hybrid DFT (HSE06) gives orthorhombic AlFeO5Sr2 (Cmc21, #36) a magnitude of the largest Fe magnetic moment within atomic spheres of 3.84 μB and a magnitude of the largest O magnetic moment within atomic spheres of 0.22 μB.
hybrid DFT (HSE06) gives monoclinic Ni2S3V (P21/m, #11) a magnitude of the largest V magnetic moment within atomic spheres of 1.34 μB, a magnitude of the largest Ni magnetic moment within atomic spheres of 0.95 μB and a magnitude of the largest S magnetic moment within atomic spheres of 0.22 μB.
hybrid DFT (HSE06) gives orthorhombic CoO4Sr2 (Cmce, #64) a magnitude of the largest Co magnetic moment within atomic spheres of 2.41 μB and a magnitude of the largest O magnetic moment within atomic spheres of 0.21 μB.
hybrid DFT (HSE06) predicts that Zn2Mn(AsO4)2 (P-1) has a magnitude of the largest Mn magnetic moment within atomic spheres of 4.15 μB.
hybrid DFT (HSE06) gives Tl2CaCuCl6 (P4/mmm) a magnitude of the largest Cu magnetic moment within atomic spheres of 0.70 μB.
hybrid DFT (HSE06) predicts that monoclinic BaCrO8P2 (C2/m, #12) has a magnitude of the largest Cr magnetic moment within atomic spheres of 1.72 μB.
hybrid DFT (HSE06) gives rhombohedral Co3Se8 (R-3, #148) a magnitude of the largest Co magnetic moment within atomic spheres of 0.75 μB and a magnitude of the largest Se magnetic moment within atomic spheres of 0.11 μB.
hybrid DFT (HSE06) predicts that rhombohedral CoF8Na3Tl3 (R-3m, #166) has a magnitude of the largest Co magnetic moment within atomic spheres of 2.66 μB.